C2 Ge1 S1 Ta4 (P-6m2, no. 187) by r²SCAN -> C_abs/V of a small sphere in water (400–700 nm) 17 μm²/μm³, C_abs/V of a small sphere in water (700–1350 nm) 3.7 μm²/μm³
a-SiNH (atomic ratio Si:N:H = 56:13:31, density 2.288 g/cm³) by r2SCAN+rVV10 (remark: a learned potential made the glass) -> modulus of elasticity 98.393 GPa, average nearest-neighbor bond length 2.133 Å, energy of formation -0.073 eV per atom, hydrostatic pressure P 5.420 GPa
Cr2 Mn1 Rh6 (C2/m, no. 12) by r²SCAN -> density of states at the Fermi level 0.83 per eV per atom
Cd4 O14 Te4 (P-1, no. 2) by r²SCAN -> mean Bader charge on cadmium atoms 1.40 e, mean Bader charge on tellurium atoms 2.91 e, mean Bader charge on oxygen atoms -1.23 e
I4 K1 (P1, no. 1) by r2SCAN+rVV10 -> cell volume per atom 45 Å3/atom
At3 Cs1 Rb2 (P-3m1, no. 164), ε_biax = +1% in the (0001) plane by r²SCAN -> a 5.495 Å, c-axis length 13.20 Å, density ρ 4.490 g/cc, mean NN distance 3.838 Å, shortest bond length from Cs to its first coordination sphere 3.959 Å, maximum distance from Cs to its first-shell neighbors 3.959 Å
Ag5 Cl6 K1 (C2/m, no. 12) by r2SCAN shifted to the HSE06 gap -> long-wavelength refractive index 1.96, high-frequency relative permittivity 3.83, real part of the complex refractive index at 589 nm 2.01, Δn (long-wavelength limit) 0.004, birefringence Δn at 589 nm 0.005, νd 27
Ag1 K1 Na1 P1 S4 (I-4, no. 82) by r²SCAN -> heat of formation -0.9 eV per atom